DFT results

ordered Sc0.125Al0.875N (Cm, #8), N antisite on the Al site, Wyckoff position 2a (0.51, 0, 0.01) / r²SCAN with HSE06 band edges / zero-phonon line (ZPL) for hole capture at q = -1: 2.75 eV / lattice relaxation energy for hole capture by the -1 charge state: 0.80 eV / avg. phonon energy (h⁺ capture at q = -1): 90 meV / Huang–Rhys factor S (lower bound, hole capture, q = -1): 8.9 / classical nonradiative hole-trapping barrier (defect charge -1 before capture): 1.19 eV / E_em (radiative h⁺ capture, initial charge -1): 1.95 eV